First-principles data

formula	symmetry	method	remark	result
WAg	Pm-3m	GGA-PBE	-	unit cell volume 33.31 Å³; number of atoms in the cell 2
cubic NaCd13	Fm-3c, #226	GGA-PBEsol	-	unit cell volume (Z = 8) 2557 Å³; volume per atom 22.83 Å³
zinc blende cadmium telluride	-	SevenNet-l3i5+D3(BJ) (machine-learned potential)	-	unit cell volume (Z = 4) 278.0 Å³
Sc2MgRh4In	R-3m	r²SCAN	-	unit cell volume (hexagonal axes, Z = 3) 384.0 Å³
orthorhombic WMoS4	Amm2, #38	rev-vdW-DF2	-	unit cell volume (36 atoms) 647.3 Å³; volume per atom 17.98 Å³
triclinic Ga7N3Sb3As	P1, #1	HSE	-	unit cell volume (14 atoms) 264.1 Å³; volume per atom 18.86 Å³
Sc3PbS	Cmcm	r²SCAN	-	unit cell volume 434.2 Å³; number of formula units Z 4; volume per atom 21.71 Å³
cubic La2MgTl	Fm-3m, #225	GGA-PBEsol	-	unit cell volume 477.1 Å³; number of atoms in the cell 16
tetragonal Ni2Pd3	P4/nmm, #129	r²SCAN	-	unit cell volume 133.1 Å³; number of atoms in the cell 10
monoclinic gold monoselenide	C2/c, #15	PET-OMat-S (machine-learned potential)	-	unit cell volume 189.9 Å³; number of formula units Z 4
tetragonal Ga2SnTe4	I422, #97	r2SCAN+rVV10	-	unit cell volume 430.8 Å³; number of formula units Z 2
tetragonal PbSnO2	P4mm, #99	r2SCAN+D3(BJ)	-	unit cell volume 72.95 Å³; number of atoms in the cell 4
hexagonal Cu3PAs	P-6m2, #187	PBE+D3	-	unit cell volume 86.32 Å³; number of formula units Z 1
orthorhombic titania	Pmmn, #59	r2SCAN+D4	-	unit cell volume (Z = 2) 66.48 Å³
α-tantalum hemicarbide	P-3m1, #164	r2SCAN+rVV10	-	unit cell volume 41.13 Å³; number of formula units Z 1; volume per atom 13.71 Å³
trigonal RbK3Na2As2	P3m1, #156	DFT-LDA	-	unit cell volume (8 atoms) 244.7 Å³; volume per atom 30.59 Å³
SrCaFeNbO6	F-43m	MACE-MPA-0 (machine-learned potential)	-	unit cell volume (Z = 4) 514.3 Å³
hexagonal TiNbAl	P63/mmc, #194	r²SCAN	-	unit cell volume (Z = 2) 100.1 Å³
monoclinic Ta2VO6	C2/m, #12	GGA-PBEsol	-	unit cell volume (18 atoms) 219.1 Å³; volume per atom 12.17 Å³
monoclinic InAg2SnBi	C2/m, #12	GGA-PBEsol	-	unit cell volume (Z = 4) 489.7 Å³
monoclinic CsGdSnS4	P21, #4	r2SCAN+rVV10	-	unit cell volume (Z = 2) 409.5 Å³
tetragonal SiSeF8	P-421m, #113	r2SCAN+rVV10	-	unit cell volume 321.8 Å³; number of formula units Z 2
monoclinic Y2Os2CGe2	C2/m, #12	r²SCAN	-	unit cell volume 245.9 Å³; number of atoms in the cell 14; volume per atom 17.56 Å³
orthorhombic K3Ga2N3	Cmcm, #63	r²SCAN	-	unit cell volume (Z = 4) 746.2 Å³; volume per atom 23.32 Å³
monoclinic TiSn2S4Se2	C2/m, #12	r2SCAN+rVV10	-	unit cell volume 415.6 Å³; number of atoms in the cell 18; volume per atom 23.09 Å³
cubic magnesium plumbide	Fm-3m, #225	optB86b-vdW	-	unit cell volume 323.4 Å³; number of formula units Z 4
tetragonal CsAgO	I4/mmm, #139	PET-OMAD-S (machine-learned potential)	-	unit cell volume 627.2 Å³; number of atoms in the cell 24
tetragonal MnZn	P4/mmm, #123	r²SCAN	doubtful	unit cell volume 28.76 Å³; number of atoms in the cell 2; volume per atom 14.38 Å³
monoclinic Mg2CdZnSe3S	Cm, #8	vdW-DF3-opt1	-	unit cell volume 397.9 Å³; number of formula units Z 2
orthorhombic Hf2TiIrO8	Cmm2, #35	SevenNet-0 (machine-learned potential)	-	unit cell volume 285.3 Å³; number of formula units Z 2
tetragonal BaSrSc6Ti2Os6Sb2	P4/nmm, #129	r²SCAN	-	unit cell volume (36 atoms) 758.9 Å³
Ag3TeO3F3	R3	r2SCAN+rVV10	-	unit cell volume (hexagonal axes) 409.8 Å³; number of formula units Z 3